Computed values

Compound, Space group, System, Theory, Remark, Result
Bi3SeS3, "P21/m, #11", conduction electrons, HSE06 + spin-orbit coupling, -, Seebeck coefficient at room temperature and a carrier concentration of 1e+18 cm⁻³ -2 uV/K; Seebeck coefficient at room temperature and a carrier concentration of 1e+19 cm⁻³ -2 uV/K; Seebeck coefficient at room temperature and a carrier concentration of 1e+20 cm⁻³ -1 uV/K; Seebeck coefficient at room temperature and a carrier concentration of 1e+21 cm⁻³ 2 uV/K
RbNa2BO3, Pmmn, Be on B's site, r²SCAN with HSE06 band edges, further charges may be stable, number of unpaired electrons per defect of charge 0 1; number of unpaired electrons per defect of charge -1 0.00